Computed values

Task: estimate the DFT (r2SCAN) result for MnFeCo2 (space group Fm-3m).
Answer: volume of the conventional unit cell (Z = 4) 184.0 Å³

Q: What does r²SCAN+U give for Ca2CuRuO6 (space group C2)?
A: The cell volume is 223.6 Å³ and the number of formula units Z is 2.

Task: estimate the LDA+U result for NiO (space group Fm-3m) (remark: not the ground state).
Answer: volume of the unit cell (8 atoms) 67.06 Å³ and volume per atom 8.383 Å³

Q: What does DFT (r2SCAN) give for AlIn3N4 (space group Pm-3m)?
A: The cell volume is 93.78 Å³ and the number of formula units Z is 1.